Computed values

## ordered CaIn4.5Ga0.5 (P4/mmm)
DFT (r2SCAN) results
resistivity–mean free path product along the worst axis: 17.3 ×10⁻¹⁶ Ω m²

## Ba2SiSe4 (P21/m), Se on Si's site, in the growth that favours it most
r2SCAN+rVV10 with HSE06 band edges results
remark: further charges may be stable
ΔE_f(q = -4) with the Fermi energy at the VBM: 9.11 eV

## amorphous P9Se51Te40
r2SCAN+rVV10 results
remark: a learned potential made the glass; this method failed its lab check; its conductivities tend to be low
κ_AF(600 K): 0.139 W/m·K

## (100)-oriented intermetallic CaMgIn surface (P4/nmm), 13.4 Å film
hybrid DFT (HSE06) results
remark: doubtful
electronic DOS in a window of about ±0.2 eV centered on the Fermi energy: 0.406 states/eV per atom

## intermetallic Sr3MgIn2 (P4/mmm)
DFT (r2SCAN) results
volume per atom: 34.5 Å3/atom

## In4As3Te (I-42m), (102) surface, ending in In over In2As3Te
r2SCAN+rVV10 results
outward displacement of the outermost In atoms relative to the slab centre: -0.64 Å

## cadmium chloride CdCl2 (P-3m1), (0001) surface
r2SCAN+rVV10 results
valence band maximum below the vacuum level: 8.34 eV

## intermetallic TiNi4Rh (P6/mmm)
DFT (r2SCAN) results
magnetisation μ_0M: 0.24 T
spin polarization P at the Fermi energy: -80 %

## Ba4SI4 (C2/m)
r2SCAN+rVV10 results
unscreened Drude ħω_p: 2.24 eV
lowest unscreened intraband plasma energy over electric-field directions: 1.29 eV
lowest volume plasmon energy E_p: 1.62 eV
width Δ(ħω) of the transparency band above the plasmon: 2.70 eV
solar absorptivity of the opaque material: 72 %
light transmittance τ_v of a 10 nm layer: 92 %

## copper indium aluminum sulfide Cu2InAlS4 (I-42m), silicon atom occupying an aluminum lattice site, in the growth that favours it most
r2SCAN with HSE06 band edges results
remark: further charges may be stable
defect formation energy E^f for a mid-gap Fermi level: 0.32 eV

## TiAuAl2 (P4/mmm)
MACE-MPA-0 (machine-learned potential) results
lowest zone-centre optic mode frequency (negative when imaginary): 111.1 cm-1

## copper magnesium tin selenide Cu2MgSnSe4 (I-4), p-type carriers
HSE06+SOC results
maximum power factor divided by relaxation time at 300 K: 13 ×10¹⁰ W/(m K² s)
maximum power factor divided by relaxation time at 600 K: 40 ×10¹⁰ W/(m K² s)
maximum power factor divided by relaxation time at 900 K: 67 ×10¹⁰ W/(m K² s)